First-principles data

[AMSET without the carriers' screening of phonons (r2SCAN's bands fitted to HSE06's, with spin-orbit coupling)] SnSe5 (C2/m, #12): fraction of electron scattering due to polar phonons in the pure crystal at 900 K = 94 %, n-type power factor anisotropy at 900 K (AMSET, best-axis peak over worst-axis value at the same doping) = 21.5, n-type PF_max at 900 K (AMSET, best axis) = 31.2 μW/(cm K²), σ (AMSET, n_e = 10¹⁹ cm⁻³, T = 900 K) = 25 S/cm, electron drift mobility μ computed using AMSET at a carrier density of 10¹⁹ cm⁻³ and 900 K = 15 cm² V⁻¹ s⁻¹